Calculated properties

According to DFT (r2SCAN), TlBa (space group I4/mmm, #139) has a total spin moment per formula unit of 0.00 μB.
According to DFT (r2SCAN), CoRh₅ (space group P3̄m1, #164) has a total spin moment per formula unit of 2.58 μB.
At the r²SCAN+U+rVV10 level, Co(PF6)2 (space group P-1) shows a total spin moment per formula unit of 0.00 μB.
According to r²SCAN+rVV10, CaPb4Se5 (space group R-3m) has a total spin moment per formula unit of 0.00 μB.
At the DFT (r2SCAN) level, MgSnO₃ (magnesium metastannate) (space group P2₁/c, #14) shows a total spin moment per formula unit of 0.00 μB.
According to DFT (r2SCAN), Sr2FeAlPO3 (space group P4/nmm) has a total spin moment per formula unit of 0.00 μB.
At the PBE+U level, CoZnVO4 (space group P4122) shows a total spin moment per formula unit of 0.00 μB.
According to DFT (PBEsol), In₂Ti₇B₁₂ (space group Immm, #71) has a total spin moment per formula unit of 0.00 μB.